DFT results

[MACE-MPA-0 (machine-learned potential)] CsCl2 (I4/mmm), -1% uniaxial strain along [100]: strain energy per atom = 0.174 meV atom⁻¹, stress along the uniaxial loading direction (positive for tension) = -0.125 GPa